{"compound": "YPd2Sn", "space_group": "Fm-3m", "method": "AM05", "unit cell volume [Å³]": 299.6, "number of atoms in the cell": 16}
{"compound": "cubic SrVO3", "space_group": "Pm-3m", "method": "HSE", "unit cell volume (5 atoms) [Å³]": 55.94, "volume per atom [Å³]": 11.19}
{"compound": "Au1 Cu1 O4 Sr1", "space_group": "C2/c", "method": "HSE", "cell volume V (28 atoms) [Å³]": 363.7}
{"compound": "As1 Lu1 O3", "space_group": "Pnma", "method": "r²SCAN", "unit cell volume [Å³]": 265.4, "number of atoms in the cell": 20}
{"compound": "K2BaCaCl6", "space_group": "P21/c", "method": "r2SCAN+rVV10", "volume of the unit cell (20 atoms) [Å³]": 619.2}
{"compound": "C3 Si2 Ti1", "space_group": "Imm2", "method": "SCAN+rVV10", "unit cell volume [Å³]": 134.4, "number of atoms in the cell": 12, "volume per atom [Å³]": 11.20}
{"compound": "Cd1 Hg1 S1 Te1", "space_group": "Cc", "method": "r²SCAN", "unit cell volume [Å³]": 484.0, "number of formula units Z": 4}
{"compound": "LaPd5Al4", "space_group": "P4/mmm", "method": "r2SCAN+SOC", "unit cell volume (10 atoms) [Å³]": 158.9}
{"compound": "Bi2 Lu3 O6 Sb1", "space_group": "C2/m", "method": "r²SCAN", "unit cell volume [Å³]": 415.5, "number of atoms in the cell": 24}
{"compound": "As1 B1 Si2", "space_group": "I4̄2d", "method": "r²SCAN", "cell volume V (Z = 4) [Å³]": 259.7}
{"compound": "Al1 Pd2", "space_group": "Cmc2₁", "method": "r²SCAN", "unit cell volume [Å³]": 179.7, "number of formula units Z": 4}
{"compound": "BiZr3Te2", "space_group": "P-62m", "method": "r2SCAN+rVV10", "cell volume V (Z = 1) [Å³]": 148.3}